DFT results

Formula & Space group & Functional & Unit cell volume [Å³] & Number of formula units Z \\
\hline
Ni$_5$SnS & P4/mmm & DFT (r2SCAN) & 85.47 & 1 \\